GGA-PBE run on Sr2CuO3 [Immm] finished: volume of the conventional unit cell = 179.4 Å³, number of atoms in the cell = 12